Calculated properties

crystal; space group; theory; result
Nb4RuIrCo6; P2/m, #10; SevenNet-l3i5 (machine-learned potential); "unit cell volume 163.3 Å³; number of formula units Z 1"
La4Co3Ni; Pmm2, #25; PBE; "unit cell volume 181.8 Å³; number of formula units Z 1"
ZrWSiN; R3m, #160; CHGNet 0.3.0 (machine-learned potential); "unit cell volume (hexagonal axes) 169.1 Å³; number of atoms in the cell 12"
gallium antimonate (GaSbO4); Pnc2, #30; PET-OMat-S (machine-learned potential); "unit cell volume (Z = 2) 132.7 Å³; volume per atom 11.06 Å³"
Hf2ZrGe2O10; R3m, #160; PBEsol; "unit cell volume (hexagonal axes) 452.4 Å³; number of formula units Z 3; volume per atom 10.05 Å³"
Ba2SrCaZr4O12; I4/mmm, #139; r2SCAN; "unit cell volume (40 atoms) 579.7 Å³; volume per atom 14.49 Å³"
TaTi3V2Cu2; Pmm2, #25; SevenNet-0 (machine-learned potential); unit cell volume (8 atoms) 119.5 Å³
Ti2Rh; I4/mmm, #139; r²SCAN+SOC; "unit cell volume 91.23 Å³; number of atoms in the cell 6; volume per atom 15.20 Å³"
TlMnAlF6; P312, #149; r²SCAN+U; "unit cell volume 146.2 Å³; number of formula units Z 1; volume per atom 16.24 Å³"
InO; I4/mmm; r2SCAN; "unit cell volume (8 atoms) 146.4 Å³; volume per atom 18.30 Å³"
LuAP (LuAlO3); P63cm, #185; r2SCAN; "unit cell volume 335.4 Å³; number of atoms in the cell 30"
InTe; Fm-3m; MACE-MPA-0 (machine-learned potential); "unit cell volume 249.6 Å³; number of formula units Z 4; volume per atom 31.20 Å³"
Al2PAs; Cm, #8; PBE; "unit cell volume 532.9 Å³; number of formula units Z 6"
indium(III) phosphide (InP); -; GFN1-xTB (tight binding); "unit cell volume (8 atoms) 213.4 Å³; volume per atom 26.67 Å³"
CsTiF5; P4/mmm; PBEsol; "unit cell volume 136.0 Å³; number of formula units Z 1"
BiSbSeTe2; R3m, #160; PBEsol+D3; "unit cell volume (hexagonal axes, 15 atoms) 443.8 Å³; volume per atom 29.59 Å³"